Calculated properties

Imma MgB7(001) on Imma Zn2SnO4(101) [spinel (111)] by r2SCAN+rVV10 → work of separation W_sep 2.33 J/m², minimum distance across the interface d_min 1.48 Å, interface dipole barrier 0.331 eV
PdSnSe3 (space group C2/m, No. 12) by r2SCAN+rVV10 and r2SCAN → conduction-band Fröhlich electron–phonon coupling constant 0.221, polaron binding energy for electrons 4.6 meV, polaronic electron mass 0.33 m_e, dimensionless Fröhlich hole–phonon coupling constant 0.374, hole polaron binding energy 8.2 meV, polaronic hole mass 1.1 m_e
Zr4GeC3 (space group P63/mmc) by r2SCAN meta-GGA → per-atom electron population of the occupied Zr(4d) states 2.8, per-atom electron population of the occupied Ge(4s) states 1.5, occupied Ge 4s band center relative to the Fermi level -8.69 eV, per-atom electron population of the occupied Ge(4p) states 2.9, occupied Ge 4p band center relative to the Fermi level -2.72 eV, per-atom electron population of the occupied C(2p) states 3.3
ScMgPd4Sn2 (space group R-3m, No. 166) by r2SCAN meta-GGA → Re εr at 633 nm wavelength 1.9, imaginary dielectric function ε2(633 nm) 12
CaCu2ZnAl (space group Imm2, No. 44) by r2SCAN meta-GGA → E_form -0.2 eV atom⁻¹
Ca7ZnMo8O32 (space group P1, No. 1) by r2SCAN meta-GGA → total magnetic moment per atom 0.0 μB per atom
Zn3SnS2F6 (space group P-3m1, No. 164) by HSE06 hybrid DFT → optical dielectric constant 3.14, index of refraction (n) 1.77, n_max − n_min 0.108, reflectivity below the band gap 0.078, electronic dipole polarizability 18.0 Å³ per formula unit
Cs3AcSb2O6 (space group P-3m1, No. 164), Mössbauer hyperfine parameters of 121Sb by r2SCAN+rVV10 → δ(Sb) relative to InSb 0.62 mm/s, Mössbauer quadrupole coupling of antimony 13.03 mm/s, Vzz at the Sb nucleus -29.7 ×10²¹ V/m², asymmetry parameter of the electric field gradient at Sb 0.00
BaPtTeO6(11-22) slab (space group P312, No. 149), outermost layer O, subsurface 2 O, from the bulk band edges by r2SCAN meta-GGA → conduction band minimum below the vacuum level 3.6 eV
Ti2Co2In (space group Cmmm, No. 65), Va_In^{0}, In-rich by r2SCAN meta-GGA → formation energy before relaxation 2.54 eV, total moment difference (final − initial) 0.3 μB
C17H15NO3 (space group P-1, No. 2) by r2SCAN+rVV10 → per-atom electron population of the occupied C(2p) states 2.8, normalized first moment of the occupied C 2p projected density of states about the VBM -4.99 eV, per-atom electron population of the occupied H(1s) states 0.7, normalized first moment of the occupied H 1s projected density of states about the VBM -5.91 eV, per-atom electron population of the occupied O(2p) states 4.6, normalized first moment of the occupied O 2p projected density of states about the VBM -3.70 eV
Ru3Co4Sn2 (space group P-3m1, No. 164) by PBEsol+DMFT (remark: not the ground state) → largest local d moment surviving at long times in the paramagnet 0.758 μB, largest equal-time local magnetic moment of any d shell 1.613 μB, quasiparticle mass enhancement 1.806
Cu2InGaS4(101) slab (space group I-4, No. 82), outermost layer S, subsurface Ga, from the bulk band edges by r2SCAN meta-GGA → E_vac − E_VBM 5.4 eV
Ti3O4 (space group Fmm2, No. 42) by r2SCAN+U → stiffness coefficient c11 370 GPa, stiffness coefficient c12 84.8 GPa, stiffness coefficient c13 175 GPa, stiffness coefficient c22 468 GPa, stiffness coefficient c23 55.3 GPa, stiffness coefficient c33 294 GPa
PbCdSSe (space group R-3m) by DFT (PBEsol) → E_form -0.5 eV atom⁻¹
Pt9Si2As6 (space group Fm-3m), (311) surface by r2SCAN+rVV10 → surface formation energy 1.3 J/m²